First-principles data

Within r2SCAN+rVV10, CaMgAg in Pnma is found to have a cell volume (Z = 4) of 293.9 Å³.

Within r²SCAN, rhombohedral barium cyanamide is found to have a volume of the conventional unit cell (hexagonal axes, 72 atoms) of 1444 Å³.

AgAl in Fd-3m was studied in LDA, where its unit cell volume equals 259.2 Å³ and its number of atoms in the cell equals 16.

BiSb3Se6 in Cm was studied in SCAN+rVV10, where its conventional cell volume equals 563.5 Å³, its number of atoms in the cell equals 20 and its volume per atom equals 28.18 Å³.

Within HSE, HfNi5 in Cmmm is found to have a volume of the unit cell (Z = 2) of 143.1 Å³ and a volume per atom of 11.92 Å³.

platinum digermanide in Pnnm was studied in GGA-PBE, where its volume of the conventional unit cell (6 atoms) equals 109.3 Å³ and its volume per atom equals 18.21 Å³.

CaYPt4Zn2 in P-6m2 was studied in PET-OMat-S (machine-learned potential), where its volume of the conventional unit cell (Z = 1) equals 154.3 Å³.

Within r²SCAN, beryllium nitride in Pmma is found to have a unit cell volume of 66.70 Å³ and a number of formula units Z of 2.

Within r2SCAN-L, Ti6Ge2Si in P-62m is found to have a unit cell volume (9 atoms) of 144.6 Å³.

diplatinum silicide in I4/mmm was studied in SCAN+rVV10, where its unit-cell volume equals 89.31 Å³ and its number of formula units Z equals 2.

bismuth trifluoride in Cmcm was studied in vdW-DF-C09, where its unit cell volume equals 216.2 Å³ and its number of formula units Z equals 4.

Within r²SCAN, BaGe2O4 in P21/c is found to have a cell volume of 523.6 Å³ and a number of formula units Z of 4.

Within SCAN+rVV10, zinc-blende CdS in F-43m is found to have a conventional cell volume of 200.1 Å³, a number of atoms in the cell of 8 and a volume per atom of 25.02 Å³.

SmSb2O4Cl in P4/mmm was studied in SOGGA, where its unit cell volume (8 atoms) equals 122.5 Å³.

Mn5FeCo4 in P4/mmm was studied in r²SCAN, where its cell volume V equals 118.7 Å³ and its number of formula units Z equals 1.

Rb3VCl7 in P4/mbm was studied in r2SCAN+U+rVV10, where its unit cell volume (Z = 2) equals 630.1 Å³.